First-principles data

* defect chalcopyrite Ga$_{2}$CdTe$_{4}$, T = 300 K: r2SCAN+rVV10 frequency below which heat is carried (50%) 28 cm-1, frequency below which heat is carried (90%) 57 cm-1
* PtCs$_{2}$C$_{2}$ (P$\bar{3}$m1), T = 300 K: r²SCAN frequency below which heat is carried (50%) 88 cm-1, frequency below which heat is carried (90%) 406 cm-1
* Ag6TaNbS8 (P-4m2), at 300 K: r2SCAN+rVV10 frequency below which heat is carried (50%) 22 cm-1, frequency below which heat is carried (90%) 44 cm-1
* TiHfO$_{4}$ (P2/c), T = 600 K: r²SCAN frequency below which heat is carried (50%) 84 cm-1, frequency below which heat is carried (90%) 491 cm-1